Computed values

Formula	Space group	Functional	Interband part of Im ε(ω) at a photon energy of 0.5 eV	Interband part of Im ε(ω) at a photon energy of 0.75 eV	Interband part of Im ε(ω) at a photon energy of 1 eV	Interband part of Im ε(ω) at a photon energy of 1.25 eV	Interband part of Im ε(ω) at a photon energy of 1.5 eV	Interband part of Im ε(ω) at a photon energy of 2 eV
Mg4Rh3Pd	I4/mmm	DFT-r2SCAN	38	25	17	15	17	15